r2SCAN+rVV10 run on K2NaPtGe4 in Pmmn finished: volume of the unit cell (Z = 2) = 421.3 Å³
r2SCAN meta-GGA run on tetragonal Ir2AuGa2 in P4/mbm finished: volume of the conventional unit cell = 152.6 Å³, number of formula units Z = 2
r2SCAN meta-GGA run on monoclinic MnPdSb6 in C2/m finished: cell volume = 860.2 Å³, number of atoms in the cell = 32
PET-OMat-S (machine-learned potential) run on orthorhombic Pt4Pd2GeSi2 in Immm finished: cell volume V (Z = 2) = 290.8 Å³
MACE-MPA-0 (machine-learned potential) run on orthorhombic Pt2B in Pnnm finished: conventional cell volume = 80.42 Å³, number of formula units Z = 2
vdW-DF-cx run on 3R β-CuCNS finished: cell volume (hexagonal axes) = 205.5 Å³, number of formula units Z = 3
PET-OMAD-S (machine-learned potential) run on orthorhombic Cs2Au2Br3Cl3 in Fmm2 finished: cell volume V = 1232 Å³, number of formula units Z = 4
vdW-DF-cx run on perovskite KMgF3 in Pm-3m finished: unit cell volume = 66.17 Å³, number of atoms in the cell = 5, volume per atom = 13.23 Å³
GGA-PBEsol run on tetragonal BeZn2Se3 in I-4m2 finished: cell volume V (12 atoms) = 246.1 Å³, volume per atom = 20.51 Å³
HSE06 hybrid DFT run on BaGa2PbO6 in R-3 finished: unit-cell volume (hexagonal axes) = 465.0 Å³, number of formula units Z = 3
r2SCAN meta-GGA run on Hf2TaGaC2 in P-3m1 finished: unit-cell volume (6 atoms) = 85.92 Å³, volume per atom = 14.32 Å³
HSE06+D3(BJ) run on Pt2Te2Se5S3 in P1 finished: unit cell volume = 264.0 Å³, number of formula units Z = 1
HSE06 hybrid DFT run on orthorhombic WMoO6 in Pnma finished: unit cell volume = 455.4 Å³, number of atoms in the cell = 32
GFN1-xTB (tight binding) run on orthorhombic lead diselenide in Pnnm (remark: doubtful: it relaxed to a cell whose proportions differ from the given one's by over 8%) finished: volume of the conventional unit cell = 164.9 Å³, number of formula units Z = 2, volume per atom = 27.49 Å³
r2SCAN meta-GGA run on orthorhombic TiNiRuRh in Pmmm finished: cell volume = 52.52 Å³, number of atoms in the cell = 4
r2SCAN meta-GGA run on rhombohedral Be7BAs3 in R3m finished: unit cell volume (hexagonal axes, Z = 3) = 402.9 Å³
r2SCAN+rVV10 run on Mg2ScCr3S8 in R-3m finished: unit cell volume (hexagonal axes) = 812.3 Å³, number of formula units Z = 3, volume per atom = 19.34 Å³
r2SCAN+rVV10 run on monoclinic NdSmCl3 in C2/m finished: volume of the conventional unit cell (20 atoms) = 555.4 Å³
EAM (force field) run on Pd4Ag in Immm finished: volume of the unit cell = 151.1 Å³, number of atoms in the cell = 10, volume per atom = 15.11 Å³
PET-OMat-S (machine-learned potential) run on CsSnBrCl2 perovskite in P4/mmm finished: unit cell volume (5 atoms) = 187.7 Å³
MS2 run on rhombohedral RbO3Cl in R3m finished: unit cell volume (hexagonal axes, 15 atoms) = 268.0 Å³
r2SCAN meta-GGA run on hexagonal Li4Pd2GaAl in P-6m2 finished: volume of the unit cell = 126.5 Å³, number of atoms in the cell = 8, volume per atom = 15.81 Å³
r2SCAN+D3(BJ)-ATM run on rhombohedral MgHg2ZnSe4 in R3m finished: unit cell volume (hexagonal axes) = 637.9 Å³, number of atoms in the cell = 24, volume per atom = 26.58 Å³
r2SCAN+rVV10 run on monoclinic YPuBr5 in P21/m finished: volume of the conventional unit cell = 417.9 Å³, number of atoms in the cell = 14
r2SCAN+rVV10 run on monoclinic La2Sn2O5 in P21/m finished: conventional cell volume (Z = 2) = 304.9 Å³, volume per atom = 16.94 Å³
r2SCAN meta-GGA run on orthorhombic Ba2InBSe5 in Pmc21 finished: unit cell volume = 547.2 Å³, number of atoms in the cell = 18
DFT-LDA run on cubic NpCo2 in Fd-3m finished: cell volume V (24 atoms) = 302.0 Å³
r2SCAN+rVV10 run on trigonal Cs3I2Cl in P-3m1 finished: unit cell volume (6 atoms) = 304.9 Å³
r2SCAN+rVV10 run on orthorhombic Al3SbTe3 in Amm2 finished: volume of the unit cell = 447.7 Å³, number of formula units Z = 2
PET-OMat-S+D3(BJ) (machine-learned potential) run on monoclinic Al2Te5 in C2/m finished: volume of the unit cell = 436.7 Å³, number of atoms in the cell = 14
r2SCAN meta-GGA run on tetragonal RbNaF2 in P4/mmm finished: volume of the conventional unit cell = 72.52 Å³, number of formula units Z = 1
GGA-PBEsol run on rhombohedral Pd4CoCu3O8 in R-3m finished: unit cell volume (hexagonal axes) = 515.0 Å³, number of formula units Z = 3